* trigonal As3Ga2In2N (space group P3m1): r2SCAN meta-GGA cell volume (8 atoms) 180.9 Å³
* tetragonal Nb3Sn8Ta (space group P422): HSE06 hybrid DFT unit cell volume 265.8 Å³, number of atoms in the cell 12
* triclinic S2SeTe3Zn6 (space group P1): r2SCAN meta-GGA cell volume V (12 atoms) 291.4 Å³
* tetragonal Ba2H2MgSe2 (space group I4/mmm): HSE06 hybrid DFT unit cell volume 329.8 Å³, number of atoms in the cell 14
* Y3ScBiTe3 (space group Amm2): DFT (PBEsol) unit cell volume 443.8 Å³, number of atoms in the cell 16
* cubic HfRe4Zr (space group F-43m): HSE06 hybrid DFT cell volume V 410.6 Å³, number of formula units Z 4
* Ag2PbSeS2 (space group Cmc21): HSE06+D3 unit cell volume (Z = 4) 609.8 Å³
* Al3Si (space group Cmmm): r2SCAN meta-GGA unit-cell volume 1132 Å³, number of formula units Z 16
* Pb2VO2(SeO3)2Cl (space group P21): r2SCAN meta-GGA unit cell volume (Z = 2) 444.6 Å³
* ScLa2Y (space group I-4m2): PET-MAD-S 1.6 (machine-learned potential) unit cell volume 261.9 Å³, number of atoms in the cell 8, volume per atom 32.74 Å³
* trigonal Cd3Mg3SSe5 (space group P31m): MACE-MPA-0 (machine-learned potential) unit cell volume 337.1 Å³, number of atoms in the cell 12, volume per atom 28.09 Å³
* monoclinic BeMnSi (space group P21/m): r2SCAN meta-GGA cell volume 64.08 Å³, number of formula units Z 2, volume per atom 10.68 Å³
* tetragonal Li11Rh3Sm2 (space group P4/mmm): r2SCAN meta-GGA conventional cell volume 312.2 Å³, number of formula units Z 1
* Heusler AlHfPd2 (space group Fm-3m): DFT (PBEsol) unit cell volume (16 atoms) 255.7 Å³
* rhombohedral AlCTi2 (space group R-3m): r2SCAN meta-GGA unit cell volume (hexagonal axes, 96 atoms) 1331 Å³, volume per atom 13.86 Å³
* rhombohedral Al2Au2C3 (space group R3m): r2SCAN meta-GGA conventional cell volume (hexagonal axes) 281.1 Å³, number of atoms in the cell 21, volume per atom 13.38 Å³